Simulation summary

With r²SCAN, we obtain for Y$_{2}$Si$_{4}$CN$_{6}$ [P2$_{1}$/c] a density-of-states mass of conduction electrons of 2.0 m₀, an effective DOS N$_{c}$ (T = 300 K) of 7e+19 cm^-3, an energy distance from the lowest conduction band to the next of 0.00 eV, a m$_{h}$* of 2.6 m₀, a hole DOS mass m$_{dh}$ of 4.9 m₀ and a 300 K effective density of valence-band states N$_{V}$ of 2.7e+20 cm^-3.

With r2SCAN+rVV10, we obtain for the (110) surface of Al2SnTe [I-42d] (ending in Al2SnTe over Al2SnTe) a surface energy σ of 0.68 J/m2.

With HSE06, we obtain for a nitrogen-on-oxygen substitution in Ag$_{2}$O$_{3}$ [Fdd2] (on the 16b lattice site at 0.02, 0.33, 0.12) a (0/+) level relative to the valence band maximum of 0.76 eV and a (0/+) level's depth below the conduction band minimum of 0.99 eV.

Calculations on monoclinic NbBaF7 [P21/m, No. 11] with r²SCAN yield a single-crystal elastic constant C44 of 20.8 GPa, a single-crystal elastic constant C55 of 32.7 GPa, a single-crystal elastic constant C66 of 23.2 GPa, a single-crystal elastic constant C15 of -2.0 GPa, a single-crystal elastic constant C25 of -3.5 GPa and a single-crystal elastic constant C35 of 10.1 GPa.

With r2SCAN+rVV10, we obtain for amorphous Al56Hf44 oxynitride with 5% N (remark: a learned potential made the glass) a harmonic vibrational heat capacity per unit mass at 500 K of 0.477 J/(g K) and a harmonic vibrational heat capacity per unit mass at 600 K of 0.497 J/(g K).

Calculations on MnZn$_{3}$S$_{4}$ [P$\bar{4}$m2] with r²SCAN yield a calculated density of 3.94 g/cm3, a decomposition energy ΔE$_{d}$ (compound minus competing phases) of 6 meV/atom and a cohesive energy E$_{c}$ of 3.44 eV atom⁻¹.

With r²SCAN, we obtain for Ca3ScHf2P6 [C2/m] a zz component of the Sc electric-field-gradient tensor in its principal axis system of -0.52 ×10²¹ V/m², an EFG asymmetry parameter η at the Sc site of 0.02, an abs(C$_{Q}$) for Sc of 2.74 MHz, a position of the highest-frequency peak in the scandium NQR spectrum of 0.588 MHz, a zz component of the Hf electric-field-gradient tensor in its principal axis system of -2.78 ×10²¹ V/m² and an EFG asymmetry parameter η at the Hf site of 0.02.

Calculations on BiScO4 [P2/c] with r2SCAN+SOC yield a Seebeck coefficient S of the undoped material at 900 K of -746 μV K⁻¹.

Calculations on negative charge carriers (e⁻) in LiH$_{2}$PO$_{2}$ [C2/m] with HSE06+SOC yield a thermopower at 900 K for a doping level of 1e+18 cm⁻³ of -724 μV K⁻¹, a thermopower at 900 K for a doping level of 1e+19 cm⁻³ of -526 μV K⁻¹, a thermopower at 900 K for a doping level of 1e+20 cm⁻³ of -331 μV K⁻¹ and a thermopower at 900 K for a doping level of 1e+21 cm⁻³ of -152 μV K⁻¹.

With PBE0, we obtain for AlB$_{2}$N$_{2}$P [I$\bar{4}$m2] a calculated VBM–CBM gap of 2.85 eV.

With r²SCAN, we obtain for Ga$_{2}$Ir$_{2}$Y [P4/nmm] a CIELAB lightness L* of 79, an a* of 2, a yellowness (b*) of 0.00 and a CIELAB chroma C* of 2.

Calculations on Sn2Se3 [Pnma] with r2SCAN+rVV10 yield a ratio of bulk modulus to shear modulus of 1.84, a longitudinal wave velocity of 2.88 km s⁻¹, a transverse wave speed c$_{T}$ of 1.62 km s⁻¹, a v$_{m}$ of 1.80 km s⁻¹, a Debye temperature (Θ$_{D}$) of 179 K and a κ$_{min}$ of 0.38 W/(m·K).

Calculations on TaHfC$_{2}$ [Pmmn] (nonmagnetic calculation) with r²SCAN yield a heat of formation of -0.71 eV atom⁻¹.

With r2SCAN+U, we obtain for NpFr$_{2}$O$_{4}$ [I4/mmm] a formation energy relative to the convex hull of 0.0 meV/atom and a calculated density of 8.25 g/cm3.

Calculations on MnCrLaC$_{2}$ [I$\bar{4}$m2] with r²SCAN yield a bulk modulus B of 132 GPa.

With r²SCAN, we obtain for Au$_{2}$Ni$_{3}$Ba [P6/mmm] a shear modulus of 44.8 GPa, an E of 117 GPa, a Poisson's ratio of 0.31, a calculated density of 10.9 g/cm3, a bulk modulus of 100 GPa and an A^U of 0.11.

With r2SCAN+U, we obtain for alpha-CoNaO$_{2}$ an energy separation between the two highest valence bands of 0.40 eV.

Calculations on negative charge carriers (e⁻) in MoMgO$_{4}$ [I4$_{1}$/amd] with HSE06+SOC yield a maximum power factor divided by relaxation time at 300 K with a Seebeck coefficient magnitude of at least 100 μV/K of 5.6 ×10¹⁰ W/(m K² s).

Calculations on an oxygen vacancy in α-SeO$_{2}$ with HSE06 (remark: further charges may be stable; The perfect crystal gains by a distortion that a defect or a carrier set off in another calculation, so it is probably unstable at 0 K, and these numbers are for the undistorted form) yield a (+/2+) level relative to the valence band maximum of 1.54 eV, a (+/2+) level's depth below the conduction band minimum of 3.53 eV, a (0/+) level relative to the valence band maximum of 1.66 eV and a (0/+) level's depth below the conduction band minimum of 3.41 eV.

Calculations on antisite titanium on the lutetium sublattice in Ti$_{4}$Lu$_{2}$O$_{11}$ [C2/c] with r2SCAN with HSE06 band edges (remark: further charges may be stable) yield a (0/+) level relative to the valence band maximum of 3.81 eV, a (0/+) level's depth below the conduction band minimum of 0.99 eV, a (-/0) level relative to the valence band maximum of 4.06 eV, a (-/0) level's depth below the conduction band minimum of 0.75 eV, a (2-/-) level relative to the valence band maximum of 4.29 eV and a (2-/-) level's depth below the conduction band minimum of 0.51 eV.

Calculations on Ta$_{4}$GaTe$_{4}$Se$_{4}$ [F$\bar{4}$3m] with r2SCAN+rVV10 (remark: In frozen waves, with the same functional and other k-points, the mode nearest to the one at 478i cm⁻¹ lies at 217i, so that frequency is doubtful; In frozen waves, with the same functional and other k-points, the mode nearest to the one at 244i cm⁻¹ lies at 217i, so that frequency is doubtful) yield a bulk modulus B of 67 GPa.

With r2SCAN+rVV10, we obtain for the Cmc2$_{1}$ Bi$_{2}$GeO$_{5}$(100)/Cmcm La$_{3}$TaO$_{7}$(100) interface an ideal work of separation of 1.53 J/m2 and a closest atomic contact across the interface of 2.17 Å.

Calculations on a cesium vacancy in Ti$_{7}$LiCs$_{3}$O$_{16}$ [P1] (1a site (0, 0, 0), most favorable growth conditions for the defect) with r2SCAN with HSE06 band edges (remark: further charges may be stable) yield an E$_{f}$(q = +2, E$_{F}$ = E$_{VBM}$) of -0.45 eV, an E$_{f}$(q = +1, E$_{F}$ = E$_{VBM}$) of 0.58 eV and an E$_{f}$(q = -1, E$_{F}$ = E$_{VBM}$) of 2.52 eV.

With r2SCAN+rVV10 and r2SCAN, we obtain for SrH$_{2}$Se$_{2}$O$_{6}$ [P$\bar{1}$] a Frohlich coupling strength for holes of 6.19 and a mean polar LO phonon energy of 45 meV.